Computed values

[DFT (r2SCAN)] Hf10Nb6C15 (Im-3m): volume of the conventional unit cell = 765.7 Å³, number of atoms in the cell = 62
[hybrid DFT (HSE06)] Pb4CuV3O12 (#147): volume of the conventional unit cell = 651.6 Å³, number of formula units Z = 2, volume per atom = 16.29 Å³
[WC] rock-salt SnSe (Fm-3m): volume of the conventional unit cell (8 atoms) = 211.0 Å³
[HISS] BeGePSb (#9): volume of the conventional unit cell = 330.7 Å³, number of formula units Z = 4
[DFT (r2SCAN)] SrNiZn2 (#63): volume of the conventional unit cell (16 atoms) = 320.2 Å³
[DFT (r2SCAN)] MgAg6Au (P4/mmm): volume of the conventional unit cell (8 atoms) = 139.0 Å³
[hybrid DFT (HSE06)] WRhPt (#44): volume of the conventional unit cell (6 atoms) = 87.37 Å³
[DFT (r2SCAN)] SrMgIn (Pnma): volume of the conventional unit cell = 366.2 Å³, number of atoms in the cell = 12
[r2SCAN+rVV10] CaN2Cl2 (#12): volume of the conventional unit cell = 254.1 Å³, number of atoms in the cell = 10, volume per atom = 25.41 Å³
[rev-vdW-DF2] PbSiPSb (R3m): volume of the conventional unit cell (hexagonal axes, 12 atoms) = 384.6 Å³, volume per atom = 32.05 Å³
[PET-MAD-S 1.6 (machine-learned potential)] ordered Sn0.5Ge0.5O2 (#13): volume of the conventional unit cell (12 atoms) = 125.3 Å³, volume per atom = 10.44 Å³
[DFT (r2SCAN)] Zr2Si (#139): volume of the conventional unit cell (12 atoms) = 233.9 Å³
[MACE-MPA-0 (machine-learned potential)] vacancy-ordered double perovskite Rb2SnBr6: volume of the conventional unit cell = 1347 Å³, number of formula units Z = 4
[MACE-MPA-0 (machine-learned potential)] YFeCoB2 (#119): volume of the conventional unit cell = 121.3 Å³, number of formula units Z = 2
[DFT-LDA] Mg2C3 (#12): volume of the conventional unit cell (Z = 2) = 106.6 Å³
[MACE-MPA-0 (machine-learned potential)] AgCuAl (#156): volume of the conventional unit cell = 45.65 Å³, number of atoms in the cell = 3